DFT results

Rb2AgSbCl6 in Fm-3m by HSEsol → unit-cell volume (40 atoms) 1168 Å³